Calculated properties

| Compound | Symmetry | System | Theory | Remark | Result |
|---|---|---|---|---|---|
| aluminum scandium lanthanum oxide glass (Sc/(Al+Sc+La) = 0.12, La/(Al+Sc+La) = 0.08) | - | - | r²SCAN+rVV10 | a learned potential made the glass | mass per unit volume 3.480 g/cm3; E 127.524 GPa; average coordination number of the cations 4.762; average distance between bonded atoms 1.922 Å; formation energy -3.339 eV per atom |
| monoclinic As2Se2S(201) slab | C2/m, #12 | outermost layer Se, subsurface S, from the bulk band edges | DFT-HSE06 | - | surface ionization energy 5.53 eV |
| orthorhombic CsGdCdS3 | Cmcm, #63 | - | r²SCAN+rVV10 | - | splitting between the top valence band and the next same-spin band 0.00 eV |
| Sr4SeS3 | Pm-3m | - | GLLB-SC | - | m_h* (harmonic average over directions) 0.623 mₑ |
| HoRh (110) [Pm-3m] on indium(I) bromide (010) [Cmcm] | - | - | r²SCAN+rVV10 | this method failed a lab check: work of separation | ideal work of separation (W_sep) 1.38 J m⁻² |
| SiGeN2O | P1 | -0.75% biaxial strain in the (001) plane | PET-OMat-S (machine-learned potential) | - | V/N 12.4 Å³ per atom |
| a-SiO2/largely crystalline HfO2 stack with a dipole layer of 75% B/25% La oxide | - | - | r²SCAN with HSE06's opening | a learned potential made the glass | computed slab band gap 5.003 eV |
| Sr2Bi2O2Se3 | C2/m | - | DFT-r2SCAN | - | specific heat capacity at constant volume c_V (T = 298 K) 0.241 J g⁻¹ K⁻¹ |